PET-OMAD-S (machine-learned potential) gives MoGaAs (I4mm) a unit cell volume (6 atoms) of 89.51 Å³ and a volume per atom of 14.92 Å³.